DFT results

Within r2SCAN meta-GGA, Na2UTeO7 (Ama2) is found to have an electron Frohlich coupling of 13.2 and a mean longitudinal polar phonon of 58 meV. orthorhombic Sr2SnGeTe5 (#36) was studied in r²SCAN+rVV10, where its electrons per atom (filled shells, Te 5s) equals 1.8, its band centre from the Fermi level (filled shells, Te 5s) equals -11.05 eV, its electrons per atom (filled shells, Te 5p) equals 4.7 and its band centre from the Fermi level (filled shells, Te 5p) equals -2.47 eV. monoclinic ordered Sc2Se2.5S0.5 (#12) was studied in r2SCAN meta-GGA, where its field gradient Vzz (S) equals -1.99 ×10²¹ V/m², its field gradient's asymmetry (S) equals 0.32, its quadrupole coupling size (S) equals 3.35 MHz and its highest NQR line (S) equals 1.70 MHz. Within DFT (PBEsol), orthorhombic intermetallic RhNiAg4 (#47) (fixed RhPdAg4 cell) is found to have a mean distance to the nearest neighbour of 2.742 Å and a mean distance from the Ni site to its 12 nearest neighbours of 2.786 Å.